Task: estimate the DFT-r2SCAN result for Cu₃AgPd₂ (space group P4/mmm, #123).
Answer: unit cell volume (6 atoms) 81.45 Å³

Task: estimate the DFT-PBEsol result for pyrite-type PdS₂ (space group Pa-3, #205).
Answer: unit cell volume 201.1 Å³, number of atoms in the cell 12 and volume per atom 16.76 Å³

Task: estimate the DFT-r2SCAN result for Sr2YCu3O6 (space group P4/mmm).
Answer: unit cell volume 164.8 Å³ and number of atoms in the cell 12

Task: estimate the DFT-r2SCAN result for NbLiTe₃O₁₂ (space group P2, #3).
Answer: unit cell volume (17 atoms) 215.2 Å³

Q: What does DFT-PBEsol give for RuWNb₂N₃ (space group Imm2, #44)?
A: The unit cell volume is 155.8 Å³, the number of atoms in the cell is 14 and the volume per atom is 11.13 Å³.

Task: estimate the PET-OMat-S (machine-learned potential) result for MgCa₂NP (space group P4/mmm, #123).
Answer: unit cell volume (Z = 1) 94.65 Å³

Task: estimate the rigid-ion Morse (force field) result for Fe₄NiMgO₈ (space group F-43m, #216).
Answer: unit cell volume 577.6 Å³ and number of atoms in the cell 56

Q: What does DFT-PBEsol give for Ga₃AlPb₂O₈ (space group P1, #1)?
A: The unit cell volume is 207.7 Å³ and the number of formula units Z is 1.

Q: What does r2SCAN+rVV10 give for Sn₂Ge₂Se₂STe (space group Pm, #6)?
A: The unit cell volume is 211.2 Å³, the number of formula units Z is 1 and the volume per atom is 26.40 Å³.

Task: estimate the DFT-r2SCAN result for MoTa₂CN₂ (space group Amm2, #38).
Answer: unit cell volume (Z = 2) 136.0 Å³

Task: estimate the MEAM (force field) result for Ni₆FeMn (space group P4/mmm, #123).
Answer: unit cell volume (Z = 1) 90.12 Å³

Task: estimate the LAK result for AlAgPt₂Ta₁₂ (space group P2/m, #10).
Answer: unit cell volume (16 atoms) 288.4 Å³

Q: What does DFT-r2SCAN give for Ca₂SSe (space group P4/mmm, #123)?
A: The unit cell volume is 98.54 Å³, the number of atoms in the cell is 4 and the volume per atom is 24.63 Å³.

Q: What does DFT-r2SCAN give for Ir₂GeAs (space group Pmc2₁, #26)?
A: The unit cell volume is 126.0 Å³, the number of atoms in the cell is 8 and the volume per atom is 15.75 Å³.

Q: What does DFT-PBEsol give for Au₄Cr (space group C2/m, #12)?
A: The unit cell volume (10 atoms) is 164.6 Å³.

Q: What does DFT (LDA) give for Cu₄AgLi₅ (space group Cmmm, #65)?
A: The unit cell volume (20 atoms) is 251.8 Å³.

Q: What does DFT-r2SCAN give for Ca₃Si₅ (space group Fdd2, #43)?
A: The unit cell volume (64 atoms) is 1435 Å³ and the volume per atom is 22.42 Å³.

Q: What does r2SCAN+D3(BJ) give for Al9In3N2 (space group P-3m1)?
A: The unit cell volume is 238.8 Å³ and the number of formula units Z is 1.

Q: What does DFT (LDA) give for AlInS₃ (space group R32, #155)?
A: The unit cell volume (hexagonal axes) is 572.5 Å³, the number of formula units Z is 6 and the volume per atom is 19.08 Å³.

Q: What does r2SCAN+rVV10 give for BiICl2 (space group C2/m)?
A: The unit cell volume is 563.5 Å³, the number of formula units Z is 4 and the volume per atom is 35.22 Å³.

Task: estimate the sX-LDA result for ZnSr₂SeO₆ (space group Fm-3m, #225).
Answer: unit cell volume (Z = 4) 435.9 Å³ and volume per atom 10.90 Å³

Q: What does rVV10 give for CdV₂Br₆ (space group C2/m, #12) (remark: not the ground state)?
A: The unit cell volume is 488.1 Å³ and the number of formula units Z is 2.

Task: estimate the PET-OMat-S (machine-learned potential) result for CoPt₃GeSi₃ (space group Pm, #6).
Answer: unit cell volume (8 atoms) 118.2 Å³

Q: What does DFT-PBEsol give for Nb₂BiTaLi₄O₁₂ (space group R3, #146)?
A: The unit cell volume (hexagonal axes) is 645.0 Å³ and the number of atoms in the cell is 60.

Q: What does DFT-PBEsol give for BaNaAs (space group F-43m, #216)?
A: The unit cell volume is 405.8 Å³ and the number of atoms in the cell is 12.

Task: estimate the DFT (LDA) result for cubic ZrPbO₃.
Answer: unit cell volume 69.35 Å³ and number of atoms in the cell 5

Q: What does DFT-r2SCAN give for Ni₄Ti₅P₄ (space group I4/m, #87)?
A: The unit cell volume is 330.7 Å³ and the number of atoms in the cell is 26.

Q: What does DFT-HSE06 give for Sn₃Ge₃S₂Se₂Te₂ (space group Cm, #8) (remark: doubtful: it relaxed to a cell whose proportions differ from the given one's by over 8%)?
A: The unit cell volume (Z = 2) is 659.0 Å³.

Task: estimate the DFT-r2SCAN result for Th2FeReB8 (space group Amm2).
Answer: unit cell volume 263.4 Å³, number of atoms in the cell 24 and volume per atom 10.98 Å³

Task: estimate the DFT-r2SCAN result for Ir5Pt (space group Cmmm).
Answer: unit cell volume (Z = 2) 172.7 Å³

Q: What does DFT-r2SCAN give for Ga₄BaB₅ (space group P4/mmm, #123)?
A: The unit cell volume (60 atoms) is 851.4 Å³.

Q: What does DFT-PBE give for FeNi (space group P4/nmm, #129)?
A: The unit cell volume is 45.31 Å³ and the number of atoms in the cell is 4.